First-principles data

Compound & Symmetry & Functional & Remark & Result \\
\hline
Ga4Ni6Mg9O21 & Cm & HSE06 & - & unit-cell volume (Z = 2) 767.2 Å³; volume per atom 9.590 Å³ \\
magnesium acetylide & P4_2/mnm & PBEsol & - & unit-cell volume 75.49 Å³; number of atoms in the cell 6 \\
CaCu2O3 & Pmmn & SevenNet-l3i5 (machine-learned potential) & - & unit-cell volume (Z = 2) 152.9 Å³; volume per atom 12.74 Å³ \\
cobalt distannide & Fm-3m & r2SCAN & - & unit-cell volume 231.6 Å³; number of formula units Z 4; volume per atom 19.30 Å³ \\
SnTlMn & I4mm & MACE-MPA-0 (machine-learned potential) & - & unit-cell volume (Z = 2) 141.2 Å³ \\
Bi4CaSr3Fr4 & P4/nmm & r2SCAN+rVV10 & - & unit-cell volume 1171 Å³; number of atoms in the cell 24 \\
Ta2HfN & P4/nmm & r2SCAN-L & - & unit-cell volume 121.3 Å³; number of atoms in the cell 8 \\
NiCo2Au3O6 & C2/m & HISS & not the ground state & unit-cell volume (Z = 2) 264.0 Å³; volume per atom 11.00 Å³ \\
Ge2As2Te5 & P6_3mc & rev-vdW-DF2 & - & unit-cell volume (18 atoms) 507.1 Å³; volume per atom 28.17 Å³ \\
ScGaN2 & Pmc2_1 & SevenNet-l3i5 (machine-learned potential) & - & unit-cell volume (8 atoms) 105.5 Å³ \\
TlLu3N & Pm-3m & r2SCAN & - & unit-cell volume (5 atoms) 100.9 Å³; volume per atom 20.17 Å³ \\
Ba2Bi2O5 & P4/mmm & r2SCAN & - & unit-cell volume 162.8 Å³; number of atoms in the cell 9 \\